Formula & Space group & System & Method & Remark & Hole mass (harmonic mean over directions) [m_e] \\
\hline
Ga$_2$CS & I$\bar{4}$2d & on the lattice of Al2CS & TASK & - & 0.371 \\
SrBaKO$_6$At & F$\bar{4}$3m & - & DFT-HSE06 & doubtful & 2.090 \\